* orthorhombic NaBaH2F (Pnma): DFT (r2SCAN) net moment 0.00 μB/formula unit
* monoclinic iron oxychloride (FeOCl) (P2/c): DFT (PBEsol) magnetic moment per formula unit 0.00 μB
* MgCoNbO4 (P4122): PBE+U (remark: another spin order may be lower) magnetic moment 2.00 μB/formula unit
* tetragonal Ti4RuCoCu2 (P4mm): DFT (r2SCAN) (remark: another spin order may be lower) net magnetic moment 1.25 μB per formula unit
* cubic EuPbHfTiO6 (F-43m): LAK (remark: another spin order may be lower) magnetic moment 7.0 μB/formula unit
* MgPtIn (F-43m): r2SCAN+rVV10 net magnetic moment 0.00 μB per formula unit
* Ta10Al6B (P-31m): DFT (r2SCAN) net magnetic moment 0.00 μB/formula unit
* triclinic AgMnF6 (P-1): r2SCAN+rVV10 (remark: the magnetic order is undecided) total magnetic moment 2.0 μB per formula unit
* cubic Sr3Sc2O5I2 (I213): r2SCAN+rVV10 magnetic moment 0.00 μB/formula unit
* orthorhombic CoPtPdMn (Pmmm): LDA (VWN) (remark: not the ground state) magnetic moment 5.75 μB per formula unit
* monoclinic Cs2Te5 (C2/m): DFT (r2SCAN) magnetic moment 0.00 μB/formula unit
* orthorhombic Pu2Pt (Pnma): hybrid DFT (HSE06) total magnetic moment 11.49 μB/formula unit
* orthorhombic LiCuO2 (Pnnm): DFT (r2SCAN) total magnetic moment per formula unit 0.00 μB
* B2 iron rhodium: DFT (PBEsol) net moment 4.19 μB/formula unit
* trigonal MnNiCl6 (P-31m): PBEsol+SOC (remark: another spin order may be lower) total spin moment per formula unit 5.00 μB
* rhombohedral NaLi4Pa3Se8 (R-3m): DFT (r2SCAN) total magnetic moment 4.0 μB/formula unit